NaN$_{3}$ (Pa-3) by r2SCAN, quasi-harmonic to first order, at constant pressure, with the electrons' part, if any → heat capacity at constant pressure at 300 K (r2SCAN) 74.8 J/(mol K) [measured: NaN3 (R-3m): heat capacity = 77 J/(mol K) (298 K)]
α-SnO by r2SCAN+rVV10, quasi-harmonic to first order, at constant pressure, with the electrons' part, if any → heat capacity at constant pressure at 300 K (r2SCAN) 43.6 J/(mol K) [measured: heat capacity = 44.31 J/(mol K) (298 K)]